First-principles data

Formula  Space group  Case  Theory  Remark  Result
CuAsS2  Pnma  -  r2SCAN+rVV10  -  unsigned quadrupole coupling constant (QCC) of As 141 MHz; highest zero-field quadrupole resonance frequency of the As nuclei 70.3 MHz
Sc3AgN  Imma  -  r2SCAN meta-GGA  -  ρλ product along the least favorable axis 25.3 ×10⁻¹⁶ Ω m²
RbMn5S8  P1  -  r2SCAN meta-GGA  -  average electron effective mass 1.20 mₑ
Nb5Mo4Au  P4/mmm  -  r2SCAN meta-GGA  -  4d-projected local density of states at the Fermi level per eV per niobium atom 0.91; 4d-projected local density of states at the Fermi level per eV per molybdenum atom 0.63; 5d-projected local density of states at the Fermi level per eV per gold atom 0.35
K3USb3Se8  R-3m  -  r2SCAN+rVV10 shifted to the HSE06 gap  -  calculated energy difference ΔE (absorption onset minus band gap) 0.73 eV; direct absorption onset at α = 10 μm⁻¹ 2.84 eV; α_direct at λ = 589 nm 0.28 per μm; ideal PCE at 0.5 μm absorber thickness (direct transitions only) 13.0 %
C20F18  C2  -  DSH  -  calculated band gap 6.6 eV
SrPd2Sn2  I4/mmm  -  r2SCAN meta-GGA  -  Pd 4d electron count per atom (filled states) 9.4; E_F-referenced center of mass of the occupied Pd 4d partial DOS -3.17 eV; Sn 5s electron count per atom (filled states) 1.5; E_F-referenced center of mass of the occupied Sn 5s partial DOS -7.58 eV; Sn 5p electron count per atom (filled states) 3.0; E_F-referenced center of mass of the occupied Sn 5p partial DOS -2.75 eV
DyAsS  Pnma  CB electrons  r2SCAN + SOC  The undoped crystal's own electrons and holes change the coefficient by 10 μV/K or more up to 10¹⁹ per cm³ at 300 K, up to 10²⁰ at 600 K and up to 10²⁰ at 900 K, and the second set's often at heavier doping and lower temperature too. Those values hang on the gap, and on giving electrons and holes the same relaxation time. r2SCAN usually makes a gap too narrow. In the DFT code and without spin-orbit coupling, HSE06 gives these bands a gap of 0.03 eV  Seebeck coefficient at 900 K and a carrier concentration of 1e+18 cm⁻³ -74 μV/K; Seebeck coefficient at 900 K and a carrier concentration of 1e+19 cm⁻³ -94 μV/K; Seebeck coefficient at 900 K and a carrier concentration of 1e+20 cm⁻³ -162 μV/K; Seebeck coefficient at 900 K and a carrier concentration of 1e+21 cm⁻³ -67 μV/K
LTT La2NiO4(112) surface  -  top layer O, then a half layer of O and LaO and, on the other side, top layer O, then a half layer of O, 2 Ni, 2 O and LaO  r2SCAN+U  -  averaged surface energy E_surf 1.08 J/m2; energy separation of unfilled surface states below the conduction-band bottom 0.60 eV; mean direction-averaged surface stress (tensile positive) 0.2 N/m
Zr2Sb  Pnma  -  r2SCAN meta-GGA  -  ε_2 at 3 eV excluding the intraband (Drude) term 14; ε_2 at 5 eV excluding the intraband (Drude) term 8.9
Y3RhSi3  Pnma  -  r2SCAN meta-GGA  -  energy above the hull (EAH) 12 meV per atom; atomization energy per atom 5.53 eV atom⁻¹; mass per unit volume 5.40 g/cm³
Mg2IrGa3  P6_3/mmc  193Ir Mössbauer effect  r2SCAN meta-GGA  -  δ_IS (Ir, rel. to Ir metal) -0.30 mm/s